compound & space group & method & In 5s electron count per atom (filled states) & band center ε_5s − EF of occupied In states [eV] & In 5p electron count per atom (filled states) & band center ε_5p − EF of occupied In states [eV] \\
\hline
NiRhZnIn & F-43m, no. 216 & r2SCAN & 1.2 & -6.92 & 2.6 & -4.04 \\